Computed values

DFT (r2SCAN) predicts that HfLa₂O₅ [No. 15] has a largest phonon frequency in the Brillouin zone of 728 cm⁻¹, a phonon band centre of 292 cm⁻¹, a Debye temperature ΘD based on the mean phonon frequency ⟨ω⟩ of 559 K, a largest phonon DOS gap of 28 cm⁻¹, a zero-point energy (ZPE) of 54.2 meV/atom and a cv at 298 K of 0.307 J g⁻¹ K⁻¹.
r²SCAN shifted to the HSE06 gap gives Zr2CoRhAs2 [Pm] a refractive index in the long-wavelength limit of 3.92, a high-frequency dielectric constant of 15.4, an index of refraction at 589 nm of 4.96, a long-wavelength birefringence of 0.019, a birefringence Δn at 589 nm of 0.069 and an E_onset (direct absorption, α = 1/μm) of 2.02 eV.
r²SCAN+U+rVV10 gives Ti₂LiI₆ [No. 2] a valence-band density-of-states effective mass of 8.8 m_0, a VB effective density of states at room temperature of 6.6e+20 per cm³ and a separation of the two highest valence bands in the VBM spin channel of 0.04 eV.
DFT-PBEsol predicts that the (211) surface of ScB12 [Fm-3m] has a surface formation energy of 3.1 J/m2.
r²SCAN+rVV10 predicts that I4/mcm TiSb2(112) on Pnnm CrB4(001) has a work of separation W_sep of 2.88 J/m2, a minimum atom–atom distance between film and substrate of 2.39 angstrom and a Φ(film) − Φ(substrate) of -0.32 eV.
r²SCAN+SOC predicts that Fe₆NbTi₅ [No. 71] has a magnetocrystalline anisotropy coefficient of 0.024 MJ/m³, a MCA energy of 0.0041 meV per magnetic atom, a μ₀H_a of 0.24 T, a magnetic hardness parameter √(K/(μ₀M_s²)) of 0.70, an upper bound on (BH)_max of 12 kJ/m³ and a spin magnetization μ₀M of 0.25 T.
rev-vdW-DF2 gives TiTeSe₂ [No. 6] (+3.6% uniaxial strain along [100], other dimensions held) (remark: doubtful: the average over energy may be far from the value at the Fermi level itself, and can even change the other way) a D(E) averaged from about 0.2 eV below to about 0.2 eV above EF of 0.225 states/eV per atom.
r²SCAN+rVV10 predicts that Ca₇SeCl₁₂ [No. 148] has an average volume per atom of 29 Å^3/atom.